Calculated properties

Pt$_{8}$Au (space group Immm, orthorhombic); DFT (r2SCAN); cell volume V 279.2 Å³; number of atoms in the cell 18; volume per atom 15.51 Å³